{"compound": "ScNiPdAu", "space_group": "I-4m2", "method": "DFT-r2SCAN", "scandium 3d occupation number per atom": 1.9, "scandium 3d band centre (filled states only, Fermi level at zero) [eV]": -2.54, "nickel 3d occupation number per atom": 9.0, "nickel 3d band centre (filled states only, Fermi level at zero) [eV]": -1.15, "palladium 4d occupation number per atom": 9.3, "palladium 4d band centre (filled states only, Fermi level at zero) [eV]": -3.06}
{"compound": "Ba2AgGaSe5", "space_group": "Cmc2_1", "method": "DFT-HSE06", "computed E_g (direct) [eV]": 0.91, "computed SOC-corrected band gap [eV]": 0.91}
{"compound": "Cs3Pb2Cl7", "space_group": "I4/mmm", "method": "r2SCAN+rVV10", "energy above the ground-state hull [meV per atom]": 25, "atomisation energy per atom [eV/atom]": 3.37, "D_calc [g/cm3]": 3.97, "energy of formation including the spin-orbit interaction [eV/atom]": -1.847}
{"compound": "BaHfSe3", "space_group": "P-1", "method": "r2SCAN+rVV10", "second-order elastic constant C45 [GPa]": -0.5, "second-order elastic constant C46 [GPa]": 2.8, "second-order elastic constant C56 [GPa]": 1.6}
{"compound": "Cu2Ni7O12", "space_group": "C2/m", "method": "DFT-HSE06", "HSE06 mean altermagnetic band splitting [eV]": 0.055}
{"compound": "Cs2PaSe3", "space_group": "Cmcm", "method": "r2SCAN+rVV10", "nearest-neighbour bond length d(Pa–Se) [Å]": 2.65, "nearest-neighbour bond length d(Cs–Se) [Å]": 3.59}
{"compound": "BaB2S4", "space_group": "Cc", "method": "DFT-r2SCAN", "E(VB) − E(VB−1) [eV]": 0.02}
{"compound": "ZnGaPS", "space_group": "Pmm2", "method": "HSE06 with spin-orbit coupling where it matters, over all directions", "electron effective mass [m₀]": 0.25}
{"compound": "β-CuI", "space_group": "P-3m1", "system": "electrons", "method": "r2SCAN + SOC", "Seebeck coefficient at 900 K and a carrier concentration of 1e+18 cm⁻³ [uV/K]": -475, "Seebeck coefficient at 900 K and a carrier concentration of 1e+19 cm⁻³ [uV/K]": -282, "Seebeck coefficient at 900 K and a carrier concentration of 1e+20 cm⁻³ [uV/K]": -134}
{"compound": "K2PbThTe4", "space_group": "P2/m", "method": "r2SCAN+rVV10 shifted to the HSE06 gap", "computed absorption edge offset above E_g [eV]": 0.63, "direct-transition absorption onset at α = 10 × 10⁴ cm⁻¹ [eV]": 2.78, "direct-transition absorption coefficient α(589 nm) [per μm]": 0.11, "maximum theoretical PV efficiency for a 0.5-micrometer-thick absorber (direct absorption only) [%]": 11.9}
{"compound": "CePaTe4", "space_group": "Imm2", "method": "r2SCAN+rVV10", "tellurium 5s occupation number per atom": 1.7, "tellurium 5s band centre (filled states only, Fermi level at zero) [eV]": -11.38, "tellurium 5p occupation number per atom": 4.2, "tellurium 5p band centre (filled states only, Fermi level at zero) [eV]": -3.05}
{"compound": "chalcopyrite AgGaS2", "system": "Mo substitutional on Ga, substituted fraction x = 1/10", "method": "DFT-PBEsol", "substitution energy [eV]": 2.2}
{"compound": "Sc3Ir3Rh3Al2Ga", "space_group": "Imm2", "method": "DFT-PBEsol", "longitudinal sound velocity v_l (polycrystalline) [km s⁻¹]": 5.531, "polycrystalline shear wave velocity [km s⁻¹]": 3.043, "Debye characteristic temperature from elastic data [K]": 412.7}
{"compound": "CeTh3N4", "space_group": "Cmmm", "method": "DFT-r2SCAN", "worst-axis resistivity scaling figure of merit ρ_0 × λ [×10⁻¹⁶ Ω m²]": 16.2}
{"compound": "Ag2SI4", "space_group": "I4/m", "method": "r2SCAN+D3(BJ)-ATM", "cell volume per atom [A^3/atom]": 33}
{"compound": "Tl5Sn3Br12", "space_group": "P-62m", "system": "119Sn Mössbauer spectrum", "method": "r2SCAN+rVV10", "Sn IS vs. CaSnO3 or SnO2 [mm/s]": 3.85, "ΔE_Q(Sn) [mm/s]": -0.32, "principal component of the electric field gradient at the tin site [×10²¹ V/m²]": 3.41, "η of the EFG at Sn": 0.86}
{"compound": "C12H16INO2S", "space_group": "P2_1", "method": "r2SCAN+rVV10", "hole effective mass at 2° from [101] [m₀]": 9.9, "effective mass of holes in the b direction [m₀]": 18}
{"compound": "Hg3ZnS2Te2", "space_group": "P3m1", "method": "Stillinger-Weber (force field)", "remark": "without LO-TO splitting", "maximum zone-center phonon frequency (no LO-TO splitting) [cm⁻¹]": 396}
{"compound": "bilayer with phosphorene on top of GeSe", "method": "r2SCAN+rVV10 with HSE06 band edges", "electron barrier from GeSe into phosphorene [eV]": -0.617}
{"compound": "Y3RuN", "space_group": "Cmcm", "method": "DFT-r2SCAN", "Y-4d N(E_F) per eV per Y atom": 0.41, "Ru-4d N(E_F) per eV per Ru atom": 0.26, "N-2p N(E_F) per eV per N atom": 0.088}
{"compound": "Fe3Co5", "space_group": "R-3m", "method": "r2SCAN + SOC", "magnetocrystalline anisotropy constant [MJ/m³]": -0.50, "E_MAE [meV per magnetic atom]": -0.035, "spin magnetization [T]": 2.33}
{"compound": "amorphous Si81Al12Zr7 oxynitride with 66% N", "method": "r2SCAN+rVV10", "remark": "a learned potential made the glass", "material density [g/cm3]": 3.15}
{"compound": "Ni2AsTe2", "space_group": "P6_3/mmc", "method": "r2SCAN+rVV10", "cell volume per atom [A^3/atom]": 20}
{"compound": "Y2Cu7Al12", "space_group": "P-3", "method": "DFT-r2SCAN", "mean Bader basin volume V_Bader of Y [Å^3]": 15.9, "mean Bader basin volume V_Bader of Cu [Å^3]": 25.6, "mean Bader basin volume V_Bader of Al [Å^3]": 10.3}